Computed values

HSE06+D3 run on AgInGeSe4 (space group I-4) finished: cell volume (14 atoms) = 349.9 Å³
r2SCAN+U run on melanothallite (Cu2OCl2) finished: unit cell volume = 705.6 Å³, number of formula units Z = 8
optPBE-vdW run on CaPdCl4 (space group I4/mcm) finished: unit cell volume = 573.4 Å³, number of atoms in the cell = 24
GGA-PBE run on TaVO5 (space group Pm) finished: cell volume = 90.31 Å³, number of formula units Z = 1
AM05 run on Ga3Zn (space group Pm-3m) finished: cell volume = 66.16 Å³, number of formula units Z = 1
BLYP run on bixbyite-type Tm2S3 finished: unit cell volume (80 atoms) = 2063 Å³, volume per atom = 25.79 Å³
GGA-PBEsol run on VWN2 (space group Imm2) finished: unit cell volume = 73.86 Å³, number of atoms in the cell = 8, volume per atom = 9.233 Å³
GFN1-xTB (tight binding) run on CuPt7 (space group Fm-3m) finished: cell volume V = 536.8 Å³, number of atoms in the cell = 32
r2SCAN+rVV10 run on In2TeS5 (space group P-1) finished: unit cell volume = 762.6 Å³, number of formula units Z = 4
PET-MAD-S 1.6 (machine-learned potential) run on CdHgSe2 (space group P-4m2) finished: cell volume V = 117.3 Å³, number of formula units Z = 1
r²SCAN run on TiRhBe2 (space group Fm-3m) finished: unit cell volume = 180.8 Å³, number of formula units Z = 4, volume per atom = 11.30 Å³
r²SCAN run on MgCdZn2Te4 (space group P-4m2) finished: volume of the conventional unit cell = 251.8 Å³, number of formula units Z = 1
r²SCAN run on PrMg2Zn4 (space group P4/nmm) finished: unit cell volume (Z = 2) = 268.2 Å³
HSE run on Au2In2SnSb (space group R3m) finished: volume of the conventional unit cell (hexagonal axes, 18 atoms) = 447.0 Å³
GGA-PBEsol run on In7As2Sb5 (space group R3m) finished: volume of the conventional unit cell (hexagonal axes) = 1376 Å³, number of formula units Z = 3, volume per atom = 32.76 Å³
r²SCAN run on Pt3Ti2NiAl9 (space group R3) finished: unit cell volume (hexagonal axes) = 740.7 Å³, number of formula units Z = 3, volume per atom = 16.46 Å³